Simulation summary

* cubic Ti7WC8 (P4_332): r2SCAN meta-GGA unit-cell volume 647.7 Å³, number of atoms in the cell 64
* beta-cobalt aluminide: vdW-DF-cx unit-cell volume (2 atoms) 22.66 Å³
* trigonal ScInAlN3 (P-3m1): PET-OMAD-S (machine-learned potential) unit cell volume 127.8 Å³, number of formula units Z 2
* monoclinic Hf8GeSi7 (Pm): r2SCAN meta-GGA volume of the unit cell 273.0 Å³, number of formula units Z 1, volume per atom 17.06 Å³
* orthorhombic ZnGaON (Pmc2_1): r2SCAN meta-GGA conventional cell volume (8 atoms) 93.52 Å³
* V2CGe MAX phase: DFT-LDA unit-cell volume (Z = 2) 90.86 Å³
* monoclinic HfCu (Cm): r2SCAN meta-GGA unit cell volume 268.3 Å³, number of formula units Z 8
* triclinic C36H30Te6 (P-1): rVV10 unit cell volume (72 atoms) 876.1 Å³